First-principles data

[LDA] Ti₃Pd₂PtGe₂Si (Amm2): volume of the conventional unit cell = 263.2 Å³, number of atoms in the cell = 18
[HSE06] Sr₃GeO (Imma): unit cell volume (Z = 4) = 515.1 Å³
[r2SCAN] ZnSc₆S₄ (Cmcm): conventional cell volume (44 atoms) = 828.5 Å³
[r2SCAN] Sc₅Ti₃N₈ (R3̄m): cell volume V (hexagonal axes, Z = 3) = 505.9 Å³
[PET-MAD-S 1.6 (machine-learned potential)] Nb₄InGaC₂ (P6̄m2): cell volume V (8 atoms) = 121.3 Å³
[PBEsol] Al₃Ta₃As₈ (P6̄): cell volume = 331.3 Å³, number of formula units Z = 1
[PBEsol] V₂MoAl (Ama2): volume of the conventional unit cell = 222.1 Å³, number of formula units Z = 4
[vdW-DF3-opt1] BaBi₂O₄ (R3̄m): volume of the conventional unit cell (hexagonal axes) = 371.7 Å³, number of atoms in the cell = 21
[PBE] MgZn₅S₆ (Cm): cell volume V (24 atoms) = 495.9 Å³
[r2SCAN] Y₄RuCu₃ (P4/mmm): unit-cell volume (Z = 1) = 163.9 Å³
[r2SCAN+rVV10] BaPbHgO₂I₂ (Cm): conventional cell volume (Z = 2) = 380.9 Å³
[PBE] SmPd₅Ge (P4/mmm): cell volume = 122.7 Å³, number of formula units Z = 1
[r2SCAN] Li₂NbF₆ (P3̄1m): unit cell volume (9 atoms) = 96.75 Å³
[r2SCAN] Ba2ScBiO6 (R-3) (remark: doubtful): cell volume V (hexagonal axes) = 444.1 Å³, number of atoms in the cell = 30
[r2SCAN] YReB₄ (Pbam): cell volume V (24 atoms) = 248.4 Å³
[r2SCAN+U] AlCrW₂O₈ (P2/c): unit cell volume (24 atoms) = 246.7 Å³
[r2SCAN+rVV10] C₁₅H₁₉NO (P1̄): unit-cell volume = 608.4 Å³, number of formula units Z = 2
[PET-MAD-S 1.6 (machine-learned potential)] ammonium bromide (Imm2): cell volume V = 164.5 Å³, number of atoms in the cell = 12
[SevenNet-l3i5 (machine-learned potential)] LiPtGa₂ (Fm3̄m): cell volume (16 atoms) = 235.9 Å³
[PBEsol] Ba2SrCaTe4 (P2/m): conventional cell volume = 301.1 Å³, number of atoms in the cell = 8
[r2SCAN] Ir₆Zn₂B (Fm3̄m): unit cell volume (Z = 4) = 490.7 Å³
[r2SCAN+SOC] Ca2MgAg4Ga3 (P-4m2): volume of the unit cell = 210.9 Å³, number of formula units Z = 1
[PBEsol] lanthanum lutetium oxide (R3̄c): unit cell volume (hexagonal axes) = 435.7 Å³, number of formula units Z = 6, volume per atom = 14.52 Å³
[optB86b-vdW] B2 AlCo: cell volume (Z = 1) = 22.80 Å³